According to PBE+D3, ZnErCsTe3 in No. 63 has a unit cell volume (24 atoms) of 831.6 Å³ and a volume per atom of 34.65 Å³.